| compound | symmetry | method | result |
|---|---|---|---|
| β-tungsten disilicide | - | LDA | volume of the conventional unit cell 117.9 Å³; number of formula units Z 3 |
| SrPtCuZn | R3m | BLYP | unit-cell volume (hexagonal axes) 278.4 Å³; number of atoms in the cell 12 |